Computed values

* famatinite Cu3SbS4 (I-42m): HSE06 + spin-orbit coupling hole effective mass along the heaviest direction 0.65 m_e, density of states effective mass of holes 1.3 m_e, N$_V$ (300 K) 3.7e+19 cm^-3